formula	symmetry	theory	remark	result
PbZn2YMg	I-4m2	vdW-DF-C09	-	cell volume 211.6 Å³; number of formula units Z 2
ScZr2NbC4	P2/m	PET-OMAD-S (machine-learned potential)	-	cell volume 96.63 Å³; number of formula units Z 1
Al2Cd2S2Se3	P-3m1	LDA	-	cell volume 202.4 Å³; number of formula units Z 1; volume per atom 22.49 Å³
AuBe5-type Pt5U	-	r2SCAN	-	cell volume 415.7 Å³; number of formula units Z 4; volume per atom 17.32 Å³
Xe	P63/mmc	PET-OMat-S+D3(BJ) (machine-learned potential)	-	cell volume (2 atoms) 126.2 Å³
AgK3C4N4	R3c	PBEsol	-	cell volume (hexagonal axes, Z = 6) 1457 Å³
NbV3Li3O8	R-3m	MACE-MPA-0 (machine-learned potential)	not the ground state	cell volume (hexagonal axes, 45 atoms) 481.2 Å³
YGe2InTe5	P3m1	rev-vdW-DF2	-	cell volume (Z = 1) 271.0 Å³; volume per atom 30.11 Å³
AlSiS3	P-31m	r²SCAN+rVV10	-	cell volume 195.9 Å³; number of atoms in the cell 10
SnHgCu2S4	Pmn21	r2SCAN	-	cell volume 341.3 Å³; number of formula units Z 2
Hf3ScC2Te2	P3m1	MACE-MPA-0 (machine-learned potential)	-	cell volume (8 atoms) 140.4 Å³
ordered CdS0.5Se0.5	P63mc	PBEsol	-	cell volume (8 atoms) 211.8 Å³; volume per atom 26.48 Å³
Co2MnLa	R-3m	SevenNet-0 (machine-learned potential)	-	cell volume (hexagonal axes, 12 atoms) 211.4 Å³
SnVFe2	Fm-3m	r²SCAN+D3	-	cell volume 216.3 Å³; number of formula units Z 4
Pt7Nb	P-1	r2SCAN	-	cell volume (Z = 1) 123.8 Å³
SiTeO4	Cmmm	PBEsol	-	cell volume (Z = 2) 131.4 Å³; volume per atom 10.95 Å³
Sn2Rh2Sr	Fmmm	optPBE-vdW	-	cell volume (20 atoms) 466.6 Å³; volume per atom 23.33 Å³
TiVSi2	P21/m	PBE	-	cell volume (8 atoms) 112.4 Å³; volume per atom 14.05 Å³
Ag2PtSr8	C2/m	r2SCAN	-	cell volume 955.2 Å³; number of atoms in the cell 22
ordered ScP0.8Sb0.2	R-3m	PBEsol	-	cell volume (hexagonal axes, 30 atoms) 577.8 Å³
VTaO5	Pmn21	r2SCAN	-	cell volume (Z = 2) 181.3 Å³; volume per atom 12.95 Å³
Ga6MoTi	P4/mmm	r2SCAN	-	cell volume 120.8 Å³; number of formula units Z 1; volume per atom 15.10 Å³
Ru2ZrN3	I4/mmm	PBEsol	-	cell volume (12 atoms) 123.8 Å³
AlZn2SrGe	I4mm	r2SCAN	-	cell volume (Z = 2) 203.7 Å³